First-principles data

crystal; space group; method; shear modulus (Hill average) [GPa]; Young's modulus (Hill average) [GPa]; Poisson's ratio (Hill average); longitudinal speed of sound in a polycrystal [km/s]; transverse speed of sound in a polycrystal [km/s]
RuSbAs; Pmn21, no. 31; PBEsol; 96.34; 237.3; 0.231; 5.599; 3.310